crystal  symmetry  theory  result
barium titanium oxide BaTiO3  Amm2  PET-MAD-S 1.6 (machine-learned potential)  unit-cell volume (10 atoms) 130.2 Å³
Rb2Sn2SbBi  Cm  PBEsol  conventional cell volume 465.9 Å³; number of formula units Z 2